Computed values

* rock salt ScN, Mg replacing Sc (Mg_Sc), in the growth that favours it most: r2SCAN with HSE06 band edges formation energy with Fermi level at valence band top (charge 0) 1.19 eV, formation energy with Fermi level at valence band top (charge -1) 1.19 eV
* CaYCuTeSe2 (Cmcm), vacant Cu site (Va_Cu), in the growth that favours it most: r2SCAN+rVV10 with HSE06 band edges formation energy with Fermi level at valence band top (charge 0) 0.91 eV, formation energy with Fermi level at valence band top (charge -1) 0.94 eV
* MgP2O6 (C2/c), C replacing O (C_O), site 8f at 0.08 0.11 0.15, in the growth that favours it most: r2SCAN with HSE06 band edges formation energy with Fermi level at valence band top (charge +2) 0.25 eV, formation energy with Fermi level at valence band top (charge +1) 1.78 eV, formation energy with Fermi level at valence band top (charge 0) 3.79 eV, formation energy with Fermi level at valence band top (charge -1) 7.83 eV, formation energy with Fermi level at valence band top (charge -2) 13.54 eV
* trirutile-type MgTa2O6, Mg antisite on the Ta site (Mg_Ta), in the growth that favours it most: r2SCAN with HSE06 band edges (remark: further charges may be stable) formation energy with Fermi level at valence band top (charge -2) 6.22 eV, formation energy with Fermi level at valence band top (charge -3) 7.17 eV
* Cu6TaNbSe8 (F-43m), W on Ta's site, in the growth that favours it most: r2SCAN with HSE06 band edges (remark: further charges may be stable) formation energy with Fermi level at valence band top (charge +1) -0.85 eV, formation energy with Fermi level at valence band top (charge -1) 2.89 eV
* La2Si2O7 (C2/m), N on O's site, site 2c at 0 0 0.5, in the growth that favours it most: r2SCAN with HSE06 band edges formation energy with Fermi level at valence band top (charge 0) 2.19 eV, formation energy with Fermi level at valence band top (charge -1) 4.57 eV
* Ag2CdSnSeS3 (Cm), Al on Sn's site, in the growth that favours it most: r2SCAN+rVV10 with HSE06 band edges formation energy with Fermi level at valence band top (charge +1) 1.77 eV, formation energy with Fermi level at valence band top (charge 0) 1.05 eV, formation energy with Fermi level at valence band top (charge -1) 1.11 eV
* Y3BiO7 (P-1), Cl on O's site, site 2i at 0.07 0.65 0.62, in equilibrium with the phases into which the crystal would decompose: r2SCAN with HSE06 band edges (remark: further charges may be stable) formation energy with Fermi level at valence band top (charge +1) 0.94 eV, formation energy with Fermi level at valence band top (charge 0) 2.82 eV, formation energy with Fermi level at valence band top (charge -1) 4.62 eV
* Na8Ga2O7 (P2_1/c), Si replacing Ga (Si_Ga), site 4e at 0.41 0.2 0.23, in the growth that favours it most: r2SCAN with HSE06 band edges formation energy with Fermi level at valence band top (charge +1) -2.71 eV, formation energy with Fermi level at valence band top (charge 0) 1.19 eV, formation energy with Fermi level at valence band top (charge -1) 5.94 eV
* CaCuSb (P6_3/mmc), vanadium replacing Cu, in the growth that favours it most: r2SCAN with HSE06 band edges formation energy with Fermi level at valence band top (charge +1) 2.25 eV, formation energy with Fermi level at valence band top (charge 0) 1.61 eV, formation energy with Fermi level at valence band top (charge -1) 1.65 eV
* Rb2CuTaSe4 (Fddd), F on Se's site, in the growth that favours it most: r2SCAN+rVV10 with HSE06 band edges formation energy with Fermi level at valence band top (charge +1) 0.12 eV, formation energy with Fermi level at valence band top (charge 0) 1.81 eV, formation energy with Fermi level at valence band top (charge -1) 4.28 eV
* BaNdGaO4 (P212121), F on O's site, site 4a at 0.24 0.45 0.3, in the growth that favours it most: r2SCAN with HSE06 band edges (remark: further charges may be stable) formation energy with Fermi level at valence band top (charge +1) -2.56 eV, formation energy with Fermi level at valence band top (charge 0) 2.09 eV, formation energy with Fermi level at valence band top (charge -1) 5.83 eV
* Zn3P2S8 (P-4n2), Al on Zn's site, site 4h at 0 0.5 0.02, in the growth that favours it most: r2SCAN with HSE06 band edges formation energy with Fermi level at valence band top (charge +1) -0.60 eV, formation energy with Fermi level at valence band top (charge 0) 1.86 eV, formation energy with Fermi level at valence band top (charge -1) 4.11 eV, formation energy with Fermi level at valence band top (charge -2) 7.13 eV, formation energy with Fermi level at valence band top (charge -3) 10.69 eV
* monoclinic Dy2O3 (C2/m), Hf on Dy's site, site 4i at 0.47 0 0.19, in the growth that favours it most: r2SCAN with HSE06 band edges formation energy with Fermi level at valence band top (charge +1) -4.40 eV
* 4H-SnS2, S antisite on the Sn site (S_Sn), in the growth that favours it most: r2SCAN+rVV10 with HSE06 band edges (remark: further charges may be stable) formation energy with Fermi level at valence band top (charge +2) 2.14 eV, formation energy with Fermi level at valence band top (charge +1) 1.47 eV, formation energy with Fermi level at valence band top (charge 0) 1.77 eV
* InAsSe3 (Cmc2_1), Sn replacing In (Sn_In), in the growth that favours it most: r2SCAN+rVV10 with HSE06 band edges (remark: further charges may be stable) formation energy with Fermi level at valence band top (charge +1) -0.37 eV, formation energy with Fermi level at valence band top (charge 0) 0.55 eV, formation energy with Fermi level at valence band top (charge -1) 1.34 eV
* CaWO4 (I4_1/a), vacant O site (Va_O), in the growth that favours it most: r2SCAN with HSE06 band edges (remark: further charges may be stable) formation energy with Fermi level at valence band top (charge +2) -3.87 eV, formation energy with Fermi level at valence band top (charge +1) -1.43 eV, formation energy with Fermi level at valence band top (charge 0) 2.20 eV
* Ag4HgGe2S7 (Cc), H interstitial (H_i), in the growth that favours it most: r2SCAN with HSE06 band edges (remark: further charges may be stable) formation energy with Fermi level at valence band top (charge +1) 0.13 eV, formation energy with Fermi level at valence band top (charge -1) 3.17 eV
* AgAlTe2 (I-42d), Al vacancy, in the growth that favours it most: r2SCAN+rVV10 with HSE06 band edges formation energy with Fermi level at valence band top (charge -3) 4.44 eV
* YZnPO (R-3m), V on Zn's site, in the growth that favours it most: r2SCAN with HSE06 band edges formation energy with Fermi level at valence band top (charge +2) 0.42 eV, formation energy with Fermi level at valence band top (charge +1) 0.43 eV, formation energy with Fermi level at valence band top (charge 0) 1.23 eV, formation energy with Fermi level at valence band top (charge -1) 2.69 eV, formation energy with Fermi level at valence band top (charge -2) 4.50 eV
* Cu2HgGeSeS3 (Cm), La on Hg's site, in the growth that favours it most: r2SCAN with HSE06 band edges formation energy with Fermi level at valence band top (charge +1) 0.89 eV, formation energy with Fermi level at valence band top (charge 0) 1.82 eV
* Ba3ThSe5S2 (Imm2), F replacing S (F_S), in the growth that favours it most: r2SCAN+rVV10 with HSE06 band edges formation energy with Fermi level at valence band top (charge +1) 0.71 eV, formation energy with Fermi level at valence band top (charge 0) 1.47 eV, formation energy with Fermi level at valence band top (charge -1) 2.24 eV
* BaMgF4 (Cmc2_1), vacant F site (Va_F), site 4a at 0 0.48 0.35, in the growth that favours it most: r2SCAN with HSE06 band edges formation energy with Fermi level at valence band top (charge +1) -6.52 eV, formation energy with Fermi level at valence band top (charge 0) 1.12 eV, formation energy with Fermi level at valence band top (charge -1) 9.07 eV
* BaGeOF4 (Pbcm), Al replacing Ge (Al_Ge), in the growth that favours it most: r2SCAN with HSE06 band edges (remark: further charges may be stable) formation energy with Fermi level at valence band top (charge 0) 1.48 eV, formation energy with Fermi level at valence band top (charge -1) 3.60 eV
* Rb2Cd(SeO3)2 (R-3m), Cl replacing O (Cl_O), in the growth that favours it most: r2SCAN with HSE06 band edges formation energy with Fermi level at valence band top (charge +1) -0.27 eV, formation energy with Fermi level at valence band top (charge 0) 2.20 eV, formation energy with Fermi level at valence band top (charge -1) 5.84 eV
* Y3BiO3 (C2/m), interstitial Y, in the growth that favours it most: r2SCAN with HSE06 band edges formation energy with Fermi level at valence band top (charge +3) 5.65 eV, formation energy with Fermi level at valence band top (charge +2) 5.32 eV, formation energy with Fermi level at valence band top (charge +1) 5.11 eV, formation energy with Fermi level at valence band top (charge 0) 4.79 eV, formation energy with Fermi level at valence band top (charge -1) 4.89 eV, formation energy with Fermi level at valence band top (charge -2) 5.03 eV
* ordered Zr0.5Ti0.5O2 (P2/c), vacant Ti site (Va_Ti), in the growth that favours it most: r2SCAN with HSE06 band edges formation energy with Fermi level at valence band top (charge -3) 12.27 eV, formation energy with Fermi level at valence band top (charge -4) 14.06 eV
* cubic SrTiO3 (Pm-3m), Ti antisite on the Sr site (Ti_Sr), in the growth that favours it most: r2SCAN with HSE06 band edges (remark: further charges may be stable; The perfect crystal gains by a distortion that a defect or a carrier set off in another calculation, so it is probably unstable at 0 K, and these numbers are for the undistorted form) formation energy with Fermi level at valence band top (charge +2) -4.46 eV, formation energy with Fermi level at valence band top (charge +1) -1.82 eV
* AgMgGaF6 (P-31c), Si replacing Ga (Si_Ga), in the growth that favours it most: r2SCAN with HSE06 band edges formation energy with Fermi level at valence band top (charge 0) 3.74 eV, formation energy with Fermi level at valence band top (charge -1) 8.36 eV
* zinc blende BeS, Mg replacing Be (Mg_Be), in the growth that favours it most: r2SCAN with HSE06 band edges formation energy with Fermi level at valence band top (charge 0) 0.98 eV
* K7BaY2B15O30 (R32), F replacing O (F_O), site 18f at 0.04 0.15 0.63, in the growth that favours it most: r2SCAN with HSE06 band edges formation energy with Fermi level at valence band top (charge +1) -2.65 eV, formation energy with Fermi level at valence band top (charge 0) 2.42 eV, formation energy with Fermi level at valence band top (charge -1) 7.97 eV
* Sr6Y2Al4O15 (C2), F replacing O (F_O), site 4c at 0.07 0.61 0.69, in the growth that favours it most: r2SCAN with HSE06 band edges (remark: further charges may be stable) formation energy with Fermi level at valence band top (charge +1) -3.77 eV, formation energy with Fermi level at valence band top (charge -1) 6.42 eV